1. Mo3SSe5 (Cm, no. 8): PBE+D3(BJ) volume of the unit cell (18 atoms) 347.1 Å³, volume per atom 19.28 Å³
2. Bi2S3 (Pnma): HSE06+D3 volume of the unit cell 472.6 Å³, number of formula units Z 4
3. hexagonal InN: DFT (r2SCAN) volume of the unit cell (Z = 2) 62.56 Å³
4. MoSi2-type AlAu2: LAK volume of the unit cell (6 atoms) 103.2 Å³
5. GeInTe (C2/m, no. 12): rVV10 volume of the unit cell (12 atoms) 392.8 Å³
6. W5Mo4Re3Si24 (C2/m): DFT (r2SCAN) volume of the unit cell (Z = 2) 956.2 Å³
7. Au2GdSn (Fm-3m, no. 225): DFT (r2SCAN) volume of the unit cell (Z = 4) 348.3 Å³
8. O5SbTa (P2/m, no. 10): DFT-PBE volume of the unit cell 198.1 Å³, number of atoms in the cell 14
9. Co2PbTb5 (I4/mcm, no. 140): DFT-PBE volume of the unit cell 801.6 Å³, number of formula units Z 4, volume per atom 25.05 Å³
10. Al4AsNSb2 (R3m, no. 160): PET-OMat-S (machine-learned potential) volume of the unit cell (hexagonal axes, Z = 3) 552.6 Å³
11. AlCo3V2 (P4/mmm, no. 123): DFT-PBEsol volume of the unit cell 69.63 Å³, number of formula units Z 1, volume per atom 11.61 Å³
12. TiTaNbC3 (P-3m1): DFT-PBEsol volume of the unit cell 127.8 Å³, number of atoms in the cell 12